DFT results

Task: estimate the DFT-LDA result for rhombohedral hafnium disulfide (space group R-3m).
Answer: unit cell volume (hexagonal axes, Z = 3) 192.4 Å³ and volume per atom 21.38 Å³

Q: What does DFT (r2SCAN) give for L12 Mn3Ir (space group Pm-3m)?
A: The unit cell volume (Z = 1) is 55.80 Å³.